{"formula": "BaRu₂Sn", "sg": "R3̄m", "xc": "r²SCAN", "remark": "another spin order may be lower", "total magnetic moment per formula unit [μB]": 1.51}
{"formula": "cubic dititanium carbide", "xc": "r²SCAN", "total magnetic moment per formula unit [μB]": 0.00}
{"formula": "YFeB", "sg": "P4/nmm", "xc": "r2SCAN+rVV10", "remark": "doubtful: it relaxed to a cell whose proportions differ from the given one's by over 8%", "total magnetic moment per formula unit [μB]": 1.63}
{"formula": "Mg₅Ag₄", "sg": "P6₃/mcm", "xc": "r²SCAN", "total magnetic moment per formula unit [μB]": 0.00}
{"formula": "Si₂O(BO₃)₂", "sg": "P3̄", "xc": "r²SCAN", "total magnetic moment per formula unit [μB]": 0.00}
{"formula": "molybdenum sesquisulfide (Mo₂S₃)", "sg": "P2₁/m", "xc": "r²SCAN", "remark": "the magnetic order is undecided", "total magnetic moment per formula unit [μB]": 0.17}
{"formula": "Lu₃ScSi₄O₁₄", "sg": "P2", "xc": "HSE", "total magnetic moment per formula unit [μB]": 0.00}
{"formula": "MgBeF₄", "sg": "I4₁/amd", "xc": "r²SCAN", "total magnetic moment per formula unit [μB]": 0.00}
{"formula": "ThPa₃C₄", "sg": "P4/mmm", "xc": "r2SCAN+rVV10", "total magnetic moment per formula unit [μB]": 0.00}
{"formula": "Ca6N", "sg": "P-3m1", "xc": "BEEF-vdW", "total magnetic moment per formula unit [μB]": 0.00}
{"formula": "Ba₂SrTeO₆", "sg": "R3̄", "xc": "r²SCAN", "total magnetic moment per formula unit [μB]": 0.00}
{"formula": "FeVMoO₇", "sg": "P1̄", "xc": "r2SCAN+U+rVV10", "total magnetic moment per formula unit [μB]": 0.00}
{"formula": "AlThTe", "sg": "I4/mmm", "xc": "GGA-PBE", "total magnetic moment per formula unit [μB]": 0.00}
{"formula": "Fe₄Al", "sg": "I4/m", "xc": "r²SCAN", "total magnetic moment per formula unit [μB]": 10.24}
{"formula": "Rh₁₀NiPt", "sg": "I4/mmm", "xc": "WC", "total magnetic moment per formula unit [μB]": 0.00}
{"formula": "Zn₃ZrTi₂N₆", "sg": "Cc", "xc": "r2SCANh", "total magnetic moment per formula unit [μB]": 0.00}
{"formula": "Na2CuP", "sg": "Cmcm", "xc": "r2SCAN+rVV10", "total magnetic moment per formula unit [μB]": 0.00}
{"formula": "TaMnP", "sg": "Pnma", "xc": "r²SCAN", "total magnetic moment per formula unit [μB]": 0.00}
{"formula": "Mo₂GaB", "sg": "P6₃/mmc", "xc": "r²SCAN", "total magnetic moment per formula unit [μB]": 0.00}
{"formula": "In₃TiCu₂O₆", "sg": "C2/m", "xc": "WC", "remark": "doubtful; another spin order may be lower", "total magnetic moment per formula unit [μB]": 0.60}
{"formula": "MoCo₃", "sg": "P6̄m2", "xc": "r2SCAN+SOC", "remark": "other calculations of this phase find no net moment", "total magnetic moment per formula unit [μB]": 4.68}
{"formula": "SrZnTe₂", "sg": "Pnma", "xc": "r2SCAN+rVV10", "total magnetic moment per formula unit [μB]": 0.00}
{"formula": "Cs₂NaBiBr₆", "sg": "Fm3̄m", "xc": "r2SCAN+rVV10", "total magnetic moment per formula unit [μB]": 0.00}
{"formula": "ZrAsF", "sg": "Pnma", "xc": "r2SCAN+rVV10", "total magnetic moment per formula unit [μB]": 0.00}
{"formula": "Ni₆AgCu", "sg": "C2/m", "xc": "HSE", "remark": "another spin order may be lower", "total magnetic moment per formula unit [μB]": 5.59}
{"formula": "Nb5Ge4", "sg": "Pnma", "xc": "GGA-PBEsol", "total magnetic moment per formula unit [μB]": 0.00}
{"formula": "iron(II) oxide (FeO)", "sg": "I4̄m2", "xc": "r2SCAN+U", "total magnetic moment per formula unit [μB]": 0.00}
{"formula": "BaAg₄Al", "sg": "P6̄m2", "xc": "r²SCAN", "total magnetic moment per formula unit [μB]": 0.00}
{"formula": "LaCoBeSi₂", "sg": "I4̄m2", "xc": "r²SCAN", "total magnetic moment per formula unit [μB]": 0.00}
{"formula": "RbMnO2", "sg": "I-42d", "xc": "GGA-PBE", "total magnetic moment per formula unit [μB]": 0.00}
{"formula": "Gd₂YTe₄", "sg": "P2/m", "xc": "r2SCAN+rVV10", "total magnetic moment per formula unit [μB]": 0.00}
{"formula": "CaPtH₆", "sg": "R3̄m", "xc": "r²SCAN", "total magnetic moment per formula unit [μB]": 0.00}